{"formula": "SnGe₉", "sg": "I-4", "xc": "DFT (r2SCAN)", "unit cell volume (20 atoms) [Å³]": 479.0}
{"formula": "TiSiO4", "sg": "Fmmm", "xc": "rigid-ion Morse (force field)", "unit cell volume (48 atoms) [Å³]": 996.5}
{"formula": "SrMg₃Cd₂", "sg": "P6/mmm", "xc": "DFT (r2SCAN)", "volume of the conventional unit cell [Å³]": 156.7, "number of atoms in the cell": 6}
{"formula": "SrV2O6", "sg": "C2/m", "xc": "optB88-vdW", "unit cell volume [Å³]": 237.1, "number of atoms in the cell": 18}